Computed values

Li2Pd3O4 in Immm | DFT-r2SCAN | volume 11.1 Å3/atom
Ca2HfVN4 (calcium hafnium vanadium nitride) in P2/m | MACE-MPA-0 (machine-learned potential) | ΔHf -1.31 eV per atom
Ca2ZnMoO6 (calcium zinc molybdenum oxide) in P21/c, mobile electrons | HSE06+SOC | maximum PF/τ at 300 K 9.2 ×10¹⁰ W/(m K² s) | maximum PF/τ at 600 K 16 ×10¹⁰ W/(m K² s) | maximum PF/τ at 900 K 17 ×10¹⁰ W/(m K² s)
alpha-tungsten(VI) chloride | DFT-PBEsol | ΔHf -0.92 eV per atom [experiment: formation enthalpy -593.7 kJ/mol (298.15 K)]
Ti3SeBr7 in P3 | r²SCAN+U+rVV10 | average QTAIM atomic volume of Ti 10.4 Å3 | average QTAIM atomic volume of Se 32.3 Å3 | average QTAIM atomic volume of Br 33.4 Å3
PdSiTe in F-43m | DFT-PBEsol | volume 20.6 Å3/atom
Bi2SnS4 (bismuth tin sulfide) in Pnma | r²SCAN+rVV10 | bulk elastic modulus 37 GPa
As1 B5 P1 Sb3 in R3m | DFT-HSE06 | softest optical mode frequency at q = 0 (negative if unstable) 74.00 1/cm
Sr3Pd2Si4 (strontium palladium silicide) in C2/m | DFT-r2SCAN | R(450 nm) 36 % | R(550 nm) 47 % | R(633 nm) 48 % | R(650 nm) 48 %
Ni4ZnAl3 intermetallic in P4/mmm, (110) facet, 10.1 Å thick film | DFT-r2SCAN | theoretical Eg 0.00 eV
AgPtRhO4 (silver platinum rhodium oxide) in Imma, T = 600 K | DFT-r2SCAN | 50% thermal conductivity accumulation frequency at 100 nm grain size 144 1/cm | 90% thermal conductivity accumulation frequency at 100 nm grain size 313 1/cm
Hf2TiNi9 intermetallic in R-3m | DFT-r2SCAN | volume 12.2 Å3/atom